DFT results

Formula & Symmetry & Theory & Result \\
\hline
In$_{3}$PAs$_{2}$ & Cmc2$_{1}$, orthorhombic & r2SCAN+SOC & cell volume V 660.1 Å³; number of formula units Z 4 \\
Na$_{2}$PtSe$_{2}$ & Cmc2$_{1}$, orthorhombic & r2SCAN+rVV10 & conventional cell volume (Z = 4) 441.0 Å³ \\
BaSrTiRuO$_{6}$ & F$\bar{4}$3m, cubic & MS-PBEl & cell volume (40 atoms) 507.1 Å³; volume per atom 12.68 Å³ \\
In$_{2}$GaAlSb$_{4}$ & Pm, monoclinic & DFT-PBE & unit cell volume (8 atoms) 265.6 Å³ \\
Cu$_{2}$Pt$_{3}$ & P$\bar{3}$m1, trigonal & rSCAN & conventional cell volume (5 atoms) 74.54 Å³ \\
In$_{6}$AlAsP$_{2}$Sb$_{4}$ & Cm, monoclinic & DFT-r2SCAN & cell volume 847.4 Å³; number of formula units Z 2; volume per atom 30.26 Å³ \\
InTaO$_{4}$ & Cmmm, orthorhombic & DFT-PBEsol & volume of the unit cell (12 atoms) 148.6 Å³; volume per atom 12.38 Å³ \\
molybdenite (MoS$_{2}$) & P6$_{3}$/mmc, hexagonal & r2SCAN+D4 & cell volume (Z = 2) 109.9 Å³; volume per atom 18.32 Å³ \\
MnNi$_{6}$Ga & P$\bar{6}$m2, hexagonal & HISS & unit-cell volume (Z = 1) 95.21 Å³ \\
wurtzite-kesterite Ag$_{2}$ZnSnS$_{4}$ & - & PET-OMAD-S+D3(BJ) (machine-learned potential) & unit cell volume (Z = 2) 345.2 Å³; volume per atom 21.57 Å³ \\
Ca$_{4}$Pt$_{7}$Ga$_{6}$ & Im$\bar{3}$m, cubic & DFT-r2SCAN & cell volume V 609.6 Å³; number of formula units Z 2 \\
Hf$_{2}$InN & P6$_{3}$/mmc, hexagonal & DFT-PBEsol & cell volume 131.3 Å³; number of formula units Z 2; volume per atom 16.41 Å³ \\
Mo$_{2}$Re$_{2}$S$_{3}$Te$_{5}$ & P3m1, trigonal & r2SCAN+rVV10 & unit cell volume 270.9 Å³; number of atoms in the cell 12 \\
BeAl$_{2}$P$_{2}$ & P6$_{3}$/mmc, hexagonal & DFT-HSE06 & unit cell volume (Z = 2) 168.7 Å³; volume per atom 16.87 Å³ \\
Mn$_{2}$Rh$_{2}$S$_{5}$ & P3m1, trigonal & r2SCAN+U & unit cell volume (72 atoms) 1301 Å³ \\
Nb$_{3}$Co$_{2}$NiSi$_{3}$ & Pnma, orthorhombic & DFT-r2SCAN & volume of the conventional unit cell (36 atoms) 477.0 Å³ \\
PrAlO$_{3}$ & Pbcm, orthorhombic & DFT-r2SCAN & unit cell volume 249.6 Å³; number of atoms in the cell 20 \\
GeSi$_{5}$C$_{2}$ & R3m, rhombohedral & DFT-PBE & unit cell volume (hexagonal axes) 363.5 Å³; number of formula units Z 3; volume per atom 15.14 Å³ \\
Al$_{4}$AsP$_{3}$O$_{16}$ & I$\bar{4}$, tetragonal & MACE-MPA-0 (machine-learned potential) & unit cell volume (48 atoms) 796.2 Å³; volume per atom 16.59 Å³ \\
Hf2W3Pt & R-3m & DFT-PBEsol & unit cell volume (hexagonal axes, Z = 3) 316.1 Å³; volume per atom 17.56 Å³ \\
Ra$_{3}$SiO$_{5}$ & I4/mcm, tetragonal & DFT-r2SCAN & volume of the conventional unit cell 651.6 Å³; number of atoms in the cell 36 \\
BaCu$_{9}$Ge$_{4}$ & I4/mcm, tetragonal & DFT-PBEsol & unit cell volume 805.8 Å³; number of atoms in the cell 56 \\
CaZrO3 & Cm & SevenNet-0 (machine-learned potential) & unit cell volume 403.9 Å³; number of atoms in the cell 30; volume per atom 13.46 Å³ \\
Sc$_{6}$BiSb$_{2}$Se$_{3}$ & C2/m, monoclinic & r2SCAN+D3(BJ)+SOC & volume of the unit cell (24 atoms) 542.1 Å³ \\
AlB2-type TiB$_{2}$ & - & DFT-HSE06 & unit cell volume (Z = 1) 25.20 Å³ \\
Zr$_{4}$Nb$_{2}$C$_{3}$N$_{3}$ & Pm, monoclinic & DFT-PBEsol & conventional cell volume 140.6 Å³; number of atoms in the cell 12; volume per atom 11.72 Å³ \\
Lu$_{2}$Si$_{2}$O$_{7}$ & C2/m, monoclinic & AM05 & unit cell volume 277.7 Å³; number of atoms in the cell 22 \\
W$_{3}$P$_{2}$S$_{2}$ & R3m, rhombohedral & DFT-r2SCAN & cell volume V (hexagonal axes, Z = 3) 348.4 Å³ \\
NaMnCl$_{4}$ & C2/c, monoclinic & r2SCAN+U+rVV10 & unit cell volume (Z = 4) 564.5 Å³ \\
NbTa2 & Fd-3m & PET-MAD-S 1.6 (machine-learned potential) & volume of the unit cell (24 atoms) 453.2 Å³ \\
HfZr$_{5}$Al$_{2}$N$_{2}$ & Amm2, orthorhombic & MS-PBEl & cell volume V 348.0 Å³; number of formula units Z 2; volume per atom 17.40 Å³ \\
Ti$_{2}$Co$_{2}$BiSb & Pm, monoclinic & DFT-r2SCAN & conventional cell volume (24 atoms) 415.0 Å³ \\